{"formula": "CsBiN", "sg": "C2/m", "xc": "HSE06", "computed band gap [eV]": 0.00}